Computed values

Within DFT (r2SCAN), LiInTaP3 [Ama2] is found to have a unit-cell volume (Z = 4) of 542.9 Å³.
Within DFT (PBEsol), tetragonal silica (SiO2) [I4_1/amd, No. 141] is found to have a unit-cell volume (12 atoms) of 103.7 Å³.
Within DFT (r2SCAN), orthorhombic Mg2GaGe2P5 [C222_1, No. 20] is found to have a unit-cell volume of 866.8 Å³, a number of atoms in the cell of 40 and a volume per atom of 21.67 Å³.
Within DFT (r2SCAN), cubic Fe2RhGe [F-43m, No. 216] is found to have a unit-cell volume of 203.2 Å³ and a number of atoms in the cell of 16.
cubic CsRbSnCl6 [F-43m, No. 216] was studied in DFT (PBE), where its unit-cell volume equals 1190 Å³ and its number of atoms in the cell equals 36.
Within PET-MAD-S 1.6+D3(BJ) (machine-learned potential), orthorhombic AtCl3 [Cmc2_1, No. 36] is found to have a unit-cell volume (Z = 4) of 489.7 Å³ and a volume per atom of 30.61 Å³.
Within DFT (PBE), orthorhombic Ni5AlSi2 [Pbam, No. 55] is found to have a unit-cell volume (16 atoms) of 179.7 Å³.
Within PET-OMAD-S (machine-learned potential), scheelite-type calcium tungstate is found to have a unit-cell volume of 307.3 Å³ and a number of formula units Z of 4.
Within DFT (LDA), orthorhombic SiGe3 [Cmcm, No. 63] is found to have a unit-cell volume (16 atoms) of 350.9 Å³.
Within hybrid DFT (HSE06), trigonal CaAg2Se2 [P-3m1, No. 164] is found to have a unit-cell volume of 116.8 Å³ and a number of atoms in the cell of 5.
Within DFT (r2SCAN), GdRh3Si2 [P6/mmm] is found to have a unit-cell volume of 95.94 Å³ and a number of atoms in the cell of 6.
Within DFT (r2SCAN), YSc2N3 [I4/mmm] is found to have a unit-cell volume of 151.6 Å³ and a number of atoms in the cell of 12.
B2 MgAg [Pm-3m] was studied in DFT (PBEsol), where its unit-cell volume (2 atoms) equals 35.37 Å³.
monoclinic Hf2VSe6 [C2/m, No. 12] was studied in rev-vdW-DF2, where its unit-cell volume equals 429.9 Å³ and its number of atoms in the cell equals 18.
hexagonal FeCo3Ni3 [P6_3/m, No. 176] was studied in DFT (r2SCAN), where its unit-cell volume (Z = 2) equals 150.1 Å³.
Within DFT (PBE), orthorhombic Na7CrP4 [Pmn2_1, No. 31] is found to have a unit-cell volume of 521.3 Å³ and a number of atoms in the cell of 24.